| Crystal | Space group | Theory | Remark | Result |
|---|---|---|---|---|
| monoclinic Ca$_{2}$Pd$_{2}$Bi | C2/c, no. 15 | MACE-MPA-0 (machine-learned potential) | - | unit cell volume 479.4 Å³; number of formula units Z 4 |
| wurtzite ZnTe | P6$_{3}$mc, no. 186 | LDA | - | unit cell volume (4 atoms) 109.4 Å³; volume per atom 27.34 Å³ |
| orthorhombic YNiAl$_{4}$ | Cmcm, no. 63 | r²SCAN | - | volume of the unit cell (24 atoms) 409.2 Å³ |
| BaAu4Al8Si | P4mm | r²SCAN | - | unit-cell volume (14 atoms) 270.6 Å³ |
| hexagonal PtSn | - | BLYP | - | volume of the unit cell 90.07 Å³; number of formula units Z 2; volume per atom 22.52 Å³ |
| orthorhombic MnIrGe | Pnma, no. 62 | r²SCAN | - | unit cell volume (12 atoms) 182.6 Å³; volume per atom 15.22 Å³ |
| tetragonal CsLiS | P4/nmm, no. 129 | HSE | - | unit cell volume 157.8 Å³; number of formula units Z 2; volume per atom 26.30 Å³ |
| trigonal ordered AlP$_{0.5}$As$_{0.5}$ | P3m1, no. 156 | r²SCAN | - | cell volume (4 atoms) 86.94 Å³ |
| rhombohedral Na$_{2}$Mg(CO$_{3}$)$_{2}$ | R$\bar{3}$, no. 148 | RPBE | - | cell volume V (hexagonal axes) 381.2 Å³; number of atoms in the cell 33 |
| orthorhombic B$_{3}$N$_{2}$P | Fmm2, no. 42 | LDA | - | unit-cell volume 269.4 Å³; number of atoms in the cell 24 |
| rhombohedral ordered In$_{0.5}$Al$_{0.5}$As$_{0.25}$Sb$_{0.75}$ | R3m, no. 160 | PET-OMAD-S (machine-learned potential) | - | unit cell volume (hexagonal axes) 721.8 Å³; number of atoms in the cell 24 |
| ScRhAu2 | P4/mmm | PET-MAD-S 1.6 (machine-learned potential) | - | unit cell volume (4 atoms) 66.64 Å³ |
| monoclinic MgB$_{2}$O$_{4}$ | C2, no. 5 | r²SCAN | - | cell volume (14 atoms) 135.0 Å³; volume per atom 9.640 Å³ |
| cubic TaMn$_{2}$Al | Fm$\bar{3}$m, no. 225 | GGA-PBE | - | volume of the conventional unit cell (Z = 4) 216.2 Å³; volume per atom 13.51 Å³ |
| orthorhombic TaNiGe | Pnma, no. 62 | PET-OMat-S (machine-learned potential) | - | volume of the conventional unit cell 171.3 Å³; number of formula units Z 4 |
| PbSn2Te3 | Immm | r²SCAN | - | cell volume 398.4 Å³; number of atoms in the cell 12 |
| orthorhombic TiTaGe$_{2}$ | Pmmm, no. 47 | GGA-PBEsol | - | conventional cell volume 63.44 Å³; number of atoms in the cell 4 |
| orthorhombic NaRaBaO | Cmm2, no. 35 | r2SCAN+rVV10 | - | unit cell volume 737.6 Å³; number of formula units Z 4; volume per atom 46.10 Å³ |
| tetragonal AuLi$_{2}$F$_{3}$ | I4/mmm, no. 139 | PET-MAD-S 1.6 (machine-learned potential) | doubtful: it relaxed to a cell whose proportions differ from the given one's by over 8% | unit cell volume (12 atoms) 151.1 Å³ |
| monoclinic BiO$_{2}$ | C2/c, no. 15 | HSEsol | - | cell volume V (24 atoms) 329.8 Å³ |
| AuGaO3 | C2/c | GGA-PBEsol | - | cell volume V (Z = 4) 239.1 Å³; volume per atom 11.96 Å³ |
| orthorhombic BaAl$_{2}$S$_{2}$Se$_{2}$ | Cccm, no. 66 | PBEsol+D3(BJ) | - | unit-cell volume (Z = 4) 717.5 Å³ |
| CdZn2S3 | P3m1 | PET-OMAD-S (machine-learned potential) | - | volume of the unit cell 125.8 Å³; number of formula units Z 1; volume per atom 20.97 Å³ |
| monoclinic Li$_{2}$GeS$_{3}$ | Cc, no. 9 | r2SCANh | - | unit cell volume 483.1 Å³; number of atoms in the cell 24 |
| Ga7Te10 | R32 | PET-MAD-S 1.6 (machine-learned potential) | - | unit cell volume (hexagonal axes, 102 atoms) 3295 Å³ |
| monoclinic KSbSe$_{2}$ | P2/c, no. 13 | PET-MAD-S 1.6 (machine-learned potential) | - | cell volume 530.9 Å³; number of atoms in the cell 16 |
| monoclinic Ti$_{2}$Zn$_{3}$Si | P2/m, no. 10 | r²SCAN | - | volume of the unit cell 346.8 Å³; number of formula units Z 4; volume per atom 14.45 Å³ |
| rhombohedral ordered GaP$_{0.25}$As$_{0.75}$ | R3m, no. 160 | GGA-PBE | - | volume of the conventional unit cell (hexagonal axes, 24 atoms) 551.7 Å³ |
| L21 Ru$_{2}$TiSn | - | r²SCAN | - | conventional cell volume (16 atoms) 244.6 Å³ |
| monoclinic GeSi$_{2}$O$_{6}$ | C2, no. 5 | r²SCAN | - | unit cell volume 233.1 Å³; number of formula units Z 2; volume per atom 12.95 Å³ |
| Ta4TeBr | P4mm | r2SCAN+rVV10 | - | unit cell volume (Z = 1) 126.7 Å³; volume per atom 21.11 Å³ |
| triclinic SnSi$_{2}$GeO$_{8}$ | P$\bar{1}$, no. 2 | GGA-PBEsol | - | volume of the conventional unit cell 110.8 Å³; number of formula units Z 1 |